## hexagonal CaCuAs (space group #187)
r²SCAN results
density: 4.91 g/cm³
cohesive energy: 3.85 eV/atom
states at Fermi level: 0.256 per eV per atom

## rock-salt TaC (space group Fm-3m)
r²SCAN results
formation energy: -0.7 eV/atom
observed: formation enthalpy = -146.5 kJ/mol (298 K)